First-principles data

Calculations on TcSO6F in #14 with r2SCAN + SOC yield a spin splitting of the valence band of 0.00 meV, a linear spin-splitting coefficient for holes of 0.00 eV Å, a spin-splitting energy ΔE (CB) of 0.00 meV and a linear spin-splitting coefficient of the conduction band of 0.00 eV Å.
Calculations on MgPTe3 in R-3 with r2SCAN + SOC yield a spin splitting of the valence band of 0.00 meV, a linear spin-splitting coefficient for holes of 0.00 eV Å, a spin-splitting energy ΔE (CB) of 0.00 meV and a linear spin-splitting coefficient of the conduction band of 0.00 eV Å.
Calculations on Ca10VO24P5F2 in #6 with r2SCAN + SOC yield a spin splitting of the valence band of 2 meV and a spin-splitting energy ΔE (CB) of 3 meV.
With r2SCAN + SOC, we obtain for Ag5Cl2F3 in #12 a spin splitting of the valence band of 0.00 meV, a linear spin-splitting coefficient for holes of 0.00 eV Å, a spin-splitting energy ΔE (CB) of 0.00 meV and a linear spin-splitting coefficient of the conduction band of 0.00 eV Å.